r²SCAN gives Ni₂Al₃Si (#160) a cell volume (hexagonal axes, Z = 3) of 257.6 Å³.
r²SCAN gives MgZnC₂N₄ (#166) a volume of the unit cell (hexagonal axes) of 257.2 Å³, a number of formula units Z of 3 and a volume per atom of 10.72 Å³.
GGA-PBEsol gives MgHgTe2 (C2/m) a volume of the unit cell of 230.0 Å³, a number of atoms in the cell of 8 and a volume per atom of 28.75 Å³.
r2SCAN+rVV10 gives PtGa₂SiS₆ (#14) a unit cell volume (40 atoms) of 920.8 Å³ and a volume per atom of 23.02 Å³.